DFT results

IrPS3Se (space group C2/m) | MACE-MPA-0+D3(BJ) (machine-learned potential) | cell volume V (Z = 4) 494.4 Å³
Mo (space group Im-3m) | revPBE+D3 | volume of the unit cell (2 atoms) 30.18 Å³ | volume per atom 15.09 Å³
intermetallic Ca2Au10AlGa (space group P-4m2) | r²SCAN | cell volume 266.6 Å³ | number of atoms in the cell 14
Ta3Nb2CN4 (space group P3m1) | PET-OMat-S (machine-learned potential) | unit cell volume 111.2 Å³ | number of formula units Z 1
SrBO3 (space group P1) | GGA-PBEsol | conventional cell volume (10 atoms) 135.0 Å³ | volume per atom 13.50 Å³
MgHfO3 (space group R-3) | r²SCAN | volume of the conventional unit cell (hexagonal axes, Z = 6) 343.8 Å³
indium aluminum antimonide (InAl4Sb5) (space group R3m) | GGA-PBEsol | unit cell volume (hexagonal axes) 906.2 Å³ | number of atoms in the cell 30 | volume per atom 30.21 Å³
Sn5Si3 (space group P-43m) | PET-OMAD-S (machine-learned potential) | volume of the conventional unit cell 230.0 Å³ | number of formula units Z 1